Compound	Space group	Functional	Result
Ba3Al10GeO20	C2/m	r2SCAN meta-GGA	dimensionless Fröhlich coupling strength for electrons 2.43; electron polaron binding energy Ep 147 meV; polaron-renormalized electron effective mass 0.68 m₀; Fröhlich electron-phonon coupling parameter for holes 7.53; average longitudinal optical (LO) phonon energy 59 meV
LiCu4Sn	F-43m	r2SCAN meta-GGA	net magnetic moment μ 0.0 μ_B/atom